Lu3Zr4Pd8 [I4/mmm]; r2SCAN; cell volume: 568.2 Å³; number of atoms in the cell: 30
SrCoO2 [P4/mmm]; PBE; unit-cell volume: 53.29 Å³; number of atoms in the cell: 4; volume per atom: 13.32 Å³
Al2Si3C4O [P21]; r2SCAN+rVV10; unit cell volume (Z = 2): 213.2 Å³; volume per atom: 10.66 Å³
La3Ag3Au2 [P-62m]; r2SCAN; cell volume (Z = 1): 204.2 Å³; volume per atom: 25.53 Å³
GdSc2B6 [P6/mmm]; r2SCAN; unit cell volume (9 atoms): 97.29 Å³
HfMn [C2/m]; r2SCAN; conventional cell volume: 699.2 Å³; number of atoms in the cell: 40; volume per atom: 17.48 Å³
BaSrF4 [R-3m]; PBEsol; unit cell volume (hexagonal axes, 18 atoms): 316.6 Å³
Ti3RuZn2 [P4/mmm]; r2SCAN; volume of the conventional unit cell (6 atoms): 89.59 Å³